Computed values

| Crystal | Space group | Theory | Remark | Result |
|---|---|---|---|---|
| co-substituted Ni$_{13}$In$_{9}$ (Co on 1/13 Ni sites, Pb on 1/9 In sites) | - | DFT-r2SCAN | - | relative volume change upon formation from the pure elements -14.49 %; formation energy -0.0694 eV/atom; formation energy relative to competing phases 0.0923 eV/atom |
| YTiNi | P4/nmm | DFT-r2SCAN | - | energy above hull (E$_{hull}$) 0.0 meV/atom; cohesive energy (E$_{coh}$) 4.79 eV atom⁻¹; DOS(E$_{F}$) 0.99 per eV per atom; bare Sommerfeld coefficient 7.02 mJ/(mol K²); calculated density 5.59 g/cc |
| VNi$_{3}$ | Pmmn | DFT-r2SCAN | - | energy above hull (E$_{hull}$) 6 meV/atom; cohesive energy (E$_{coh}$) 4.88 eV atom⁻¹; DOS(E$_{F}$) 0.79 per eV per atom; bare Sommerfeld coefficient 7.48 mJ/(mol K²); calculated density 8.68 g/cc |
| a-SiZrON (32.3 at.% Si, 7.6 at.% Zr, 21.1 at.% O and 39.1 at.% N) | - | r2SCAN+rVV10 | a learned potential made the glass | S$_{vib}$(300 K) 1.52 k_B per atom; E$_{ZPE}$ 102 meV/atom |
| FeRh$_{3}$Al$_{4}$ | P4/mmm | DFT-r2SCAN | - | energy above hull (E$_{hull}$) 13 meV/atom; cohesive energy (E$_{coh}$) 5.34 eV atom⁻¹; DOS(E$_{F}$) 0.15 per eV per atom; bare Sommerfeld coefficient 2.80 mJ/(mol K²); calculated density 7.58 g/cc |
| Ni$_{3}$Sn with In substituted for 2 of the 6 Sn atoms | - | DFT-r2SCAN | - | relative volume change upon formation from the pure elements -14.47 %; formation energy -0.1271 eV/atom; formation energy relative to competing phases 0.0208 eV/atom |
| Sc$_{2}$Pd$_{9}$Sn | P4/mmm | DFT-r2SCAN | - | energy above hull (E$_{hull}$) 0.0 meV/atom; cohesive energy (E$_{coh}$) 4.76 eV atom⁻¹; DOS(E$_{F}$) 0.48 per eV per atom; bare Sommerfeld coefficient 13.6 mJ/(mol K²); calculated density 10.22 g/cc; DFT+SOC formation energy -0.741 eV atom⁻¹ |
| Ta$_{2}$Pd$_{9}$Te | P4/mmm | DFT-r2SCAN | - | energy above hull (E$_{hull}$) 47 meV/atom; cohesive energy (E$_{coh}$) 4.98 eV atom⁻¹; DOS(E$_{F}$) 0.20 per eV per atom; bare Sommerfeld coefficient 5.8 mJ/(mol K²); calculated density 12.56 g/cc; DFT+SOC formation energy -0.384 eV atom⁻¹ |